Simulation summary

According to r²SCAN+rVV10, C8H8BiCl3N4 [P-1] has an electron mass within layers of 4.7 m_e, an electron density of states mass of 8.6 m_e, an effective density of conduction states at 300 K of 6.3e+20 per cm³, a distance to the next conduction band of 0.11 eV, a hole mass of 2.2 m_e and a hole mass within layers of 1.7 m_e. According to r²SCAN+rVV10, C6H5AgN2O2S [P2_12_12_1, orthorhombic] has an electron mass within layers of 5.5 m_e, an electron density of states mass of 7.3 m_e, an effective density of conduction states at 300 K of 5e+20 per cm³, a distance to the next conduction band of 0.00 eV, a hole mass of 19 m_e and a hole mass within layers of 17 m_e.